1. rhombohedral AlGa4P2Sb3 in #160: DFT-PBEsol volume of the conventional unit cell (hexagonal axes, 30 atoms) 757.5 Å³
2. orthorhombic GdI5RuY3 in #39: DFT-r2SCAN volume of the conventional unit cell (Z = 16) 5614 Å³
3. monoclinic Pb3Se4Sn in #12: DFT-HSE06 volume of the conventional unit cell (Z = 2) 461.3 Å³
4. rhombohedral As2Ba3Be3H3P in #146: DFT-r2SCAN volume of the conventional unit cell (hexagonal axes, 36 atoms) 653.6 Å³, volume per atom 18.15 Å³
5. orthorhombic F5Mo in #57: r²SCAN+U+rVV10 volume of the conventional unit cell 348.5 Å³, number of formula units Z 4
6. monoclinic OSe in #4: r²SCAN+rVV10 volume of the conventional unit cell (Z = 24) 853.4 Å³
7. tetragonal Mo5Nb2Ta in #139: DFT (LDA) volume of the conventional unit cell 251.6 Å³, number of formula units Z 2, volume per atom 15.73 Å³
8. 2H-S2Sn: r²SCAN+D3(BJ) volume of the conventional unit cell (Z = 1) 69.04 Å³, volume per atom 23.01 Å³
9. tetragonal CoGaNi2 in #123: r²SCAN+rVV10 volume of the conventional unit cell (4 atoms) 44.82 Å³
10. orthorhombic NbO6ScSr2 in #25: DFT-PBEsol volume of the conventional unit cell 132.0 Å³, number of atoms in the cell 10
11. trigonal O6PbRuTe in #149: HISS volume of the conventional unit cell (Z = 1) 126.7 Å³, volume per atom 14.08 Å³
12. monoclinic Al2InP2Sb in #8: PET-OMAD-S (machine-learned potential) volume of the conventional unit cell (12 atoms) 294.4 Å³
13. tetragonal GeNiSn2Sr in #107: WC volume of the conventional unit cell 221.8 Å³, number of atoms in the cell 10
14. monoclinic MoO4W in #8: PBE+D3(BJ) volume of the conventional unit cell 137.5 Å³, number of atoms in the cell 12
15. tetragonal CSe2 in #136: rVV10 volume of the conventional unit cell (Z = 2) 176.3 Å³, volume per atom 29.39 Å³
16. orthorhombic NaO3Os in #62: BEEF-vdW volume of the conventional unit cell 224.2 Å³, number of formula units Z 4, volume per atom 11.21 Å³
17. MnPd2Al in P4/mmm: PET-OMat-S (machine-learned potential) (remark: not the ground state) volume of the conventional unit cell 59.19 Å³, number of atoms in the cell 4
18. trigonal AlIn4N8ScY2 in #156: DFT-PBEsol volume of the conventional unit cell 243.5 Å³, number of atoms in the cell 16
19. orthorhombic Pd4Pt2Si3 in #38: DFT-PBE volume of the conventional unit cell (18 atoms) 264.0 Å³, volume per atom 14.67 Å³
20. Rb3Y2(AsO4)3 in C2/c: DFT-r2SCAN volume of the conventional unit cell (Z = 4) 1253 Å³
21. CaFe3O4 in Pm-3m: PET-OMat-S (machine-learned potential) volume of the conventional unit cell (8 atoms) 92.37 Å³
22. PbGe5P6 in Cm: r²SCAN+D3(BJ) volume of the conventional unit cell (24 atoms) 544.3 Å³, volume per atom 22.68 Å³
23. trigonal SZn in #156: DFT-r2SCAN volume of the conventional unit cell 313.1 Å³, number of formula units Z 8
24. rhombohedral AsSb in #160: r²SCAN+rVV10 volume of the conventional unit cell (hexagonal axes, Z = 3) 155.2 Å³, volume per atom 25.86 Å³